Simulation summary

Task: estimate the HSE06, on the structure from r2SCANh result for NaMg3(HAsO4)2(AsO4) (C2/c).
Answer: optical dielectric constant ε∞ calculated with HSE06 2.74